MnFe2Pt2Ni5 [P4/mmm] by CHGNet 0.3.0 (machine-learned potential) -> unit cell volume (10 atoms) 122.7 Å³